{"compound": "Al3FeSc4", "space_group": "P4/mmm", "method": "r2SCAN meta-GGA", "conventional cell volume (8 atoms) [Å³]": 148.5}
{"compound": "IrY3Mg3Si2", "space_group": "P-62m", "method": "GGA-PBEsol", "unit-cell volume [Å³]": 186.0, "number of formula units Z": 1}
{"compound": "AlCoSi", "space_group": "Pnma", "method": "r2SCAN meta-GGA", "unit cell volume (Z = 4) [Å³]": 159.3, "volume per atom [Å³]": 13.27}
{"compound": "Sr5RhCl5", "space_group": "C2/m", "method": "r2SCAN+rVV10", "unit-cell volume (22 atoms) [Å³]": 704.0, "volume per atom [Å³]": 32.00}
{"compound": "SnHf2O6", "space_group": "Pbcn", "method": "r2SCAN meta-GGA", "unit-cell volume (36 atoms) [Å³]": 437.0}
{"compound": "Ti2Nb2C3", "space_group": "I4/mmm", "method": "GGA-PBEsol", "conventional cell volume [Å³]": 167.3, "number of atoms in the cell": 14}
{"compound": "Hg3CdSTe3", "space_group": "Amm2", "method": "GGA-PBEsol", "volume of the unit cell [Å³]": 513.0, "number of formula units Z": 2, "volume per atom [Å³]": 32.06}
{"compound": "GaAlPBi", "space_group": "P-4m2", "method": "PET-OMAD-S (machine-learned potential)", "unit cell volume (Z = 2) [Å³]": 203.3}